DFT (r2SCAN) gives Sc6C2Sb3 (space group I4/mmm) a mean Bader charge (Sc) of 1.61 e, a mean Bader charge (C) of -2.11 e and a mean Bader charge (Sb) of -1.81 e.
DFT (r2SCAN) predicts that monoclinic AgSbAsO₆ (space group C2/c, No. 15) has a mean Bader charge (Ag) of 1.15 e, a mean Bader charge (Sb) of 3.05 e, a mean Bader charge (As) of 2.85 e and a mean Bader charge (O) of -1.18 e.
DFT (r2SCAN) predicts that Sc2Zn3In3 (space group Pmmm) has a mean Bader charge (Sc) of 1.41 e, a mean Bader charge (Zn) of -0.43 e and a mean Bader charge (In) of -0.51 e.
r²SCAN+rVV10 gives TlHg2Br5 (space group Cmcm) a mean Bader charge (Tl) of 0.73 e, a mean Bader charge (Hg) of 0.73 e and a mean Bader charge (Br) of -0.44 e.
DFT (r2SCAN) gives CsAlSi3O8 (space group P-1) a mean Bader charge (Cs) of 0.91 e, a mean Bader charge (Al) of 2.59 e, a mean Bader charge (Si) of 3.35 e and a mean Bader charge (O) of -1.69 e.
DFT (r2SCAN) predicts that rhombohedral NiPt₂Zn₄ (space group R3̄m, No. 166) has a mean Bader charge (Ni) of 0.07 e, a mean Bader charge (Pt) of -1.07 e and a mean Bader charge (Zn) of 0.52 e.
r²SCAN+rVV10 gives trigonal NaAgOsBr₆ (space group P3̄1c, No. 163) a mean Bader charge (Na) of 0.86 e, a mean Bader charge (Ag) of 0.58 e, a mean Bader charge (Os) of 1.11 e and a mean Bader charge (Br) of -0.42 e.
DFT (r2SCAN) predicts that tetragonal MgHfRh₂ (space group P4/mmm, No. 123) has a mean Bader charge (Mg) of 1.58 e, a mean Bader charge (Hf) of 1.67 e and a mean Bader charge (Rh) of -1.62 e.
DFT (r2SCAN) gives CrTeS (space group F-43m) a mean Bader charge (Cr) of 1.17 e, a mean Bader charge (Te) of -0.32 e and a mean Bader charge (S) of -0.85 e.
DFT (r2SCAN) gives tetragonal LaYGa₆ (space group P4/mmm, No. 123) a mean Bader charge (La) of 1.22 e, a mean Bader charge (Y) of 1.49 e and a mean Bader charge (Ga) of -0.45 e.
DFT (r2SCAN) predicts that tetragonal HfTaC₂ (space group P4/mmm, No. 123) has a mean Bader charge (Hf) of 2.05 e, a mean Bader charge (Ta) of 2.01 e and a mean Bader charge (C) of -2.03 e.
DFT (r2SCAN) predicts that tetragonal Th₂Ge (space group I4/mcm, No. 140) has a mean Bader charge (Th) of 0.74 e and a mean Bader charge (Ge) of -1.47 e.
DFT (r2SCAN) predicts that RuSb (space group Pnma) has a mean Bader charge (Ru) of -0.36 e and a mean Bader charge (Sb) of 0.36 e.
DFT (r2SCAN) predicts that hexagonal EuYbSn (space group P6₃/mmc, No. 194) has a mean Bader charge (Eu) of 1.01 e, a mean Bader charge (Yb) of 1.17 e and a mean Bader charge (Sn) of -2.18 e.
DFT (r2SCAN) predicts that tetragonal Sr₂Pd₄PtGe₃ (space group P4̄m2, No. 115) has a mean Bader charge (Sr) of 1.42 e, a mean Bader charge (Pd) of -0.57 e, a mean Bader charge (Pt) of -0.72 e and a mean Bader charge (Ge) of 0.06 e.
DFT (r2SCAN) gives Pd8Ga2Sn (space group Immm) a mean Bader charge (Pd) of -0.27 e, a mean Bader charge (Ga) of 0.65 e and a mean Bader charge (Sn) of 0.88 e.